Computed values

MgZn6S7 in R3m, #160 by GGA-PBEsol → unit cell volume (hexagonal axes, Z = 3) 826.7 Å³
InBNP in P3m1 by vdW-DF-cx → unit cell volume (Z = 1) 55.00 Å³, volume per atom 13.75 Å³
gadolinium orthoniobate in I41/amd, #141 by GGA-PBEsol → unit cell volume 355.0 Å³, number of formula units Z 4
ZnNbN in P4mm by r²SCAN → unit cell volume (Z = 1) 39.36 Å³, volume per atom 13.12 Å³